| Formula | Symmetry | Case | Method | Remark | Surface energy [J/m^2] |
|---|---|---|---|---|---|
| BaSO4 | Pnma | (100) surface, ending in O (out of 3 O) over S, 2 O (out of 3 O), BaO, BaO and 3 O | r²SCAN | - | 0.7 |
| KAlH4 | P4/mmm | (112) surface | r²SCAN | - | 0.3 |
| Fe2PdNi6(001) slab | #12 | 7.1 Å film | r²SCAN | doubtful: it includes the strain energy of another functional's geometry | 2.7 |
| CuVO4(001) slab | #74 | terminated by 2 O over V | r2SCAN+rVV10 | - | 0.3 |
| Ag2CuSbTe4 | I-42m | (101) surface | r2SCAN+rVV10 | - | 0.3 |
| Sc3AlO(110) slab | #221 | - | r²SCAN | - | 1.6 |
| LaY3O6 | Ia-3 | (100) surface, ending in half a plane of O over half a plane of Y, Y, 2 O, half a plane of O and 2 O | r²SCAN | - | 1.6 |
| Na2GeSe3(010) slab | #36 | - | r2SCAN+rVV10 | - | 0.3 |
| K3Gd3O5NH(10-1) slab | #8 | - | r²SCAN | - | 0.6 |
| Sc2Hf2Fe5Co3(11-22) slab | #187 | - | r²SCAN | - | 2.3 |
| PbZrF6 | Cmme | (110) surface | r²SCAN | - | 0.4 |
| Fe2TiSi(110) slab | #225 | no spin | r2SCAN+rVV10 | - | 3.4 |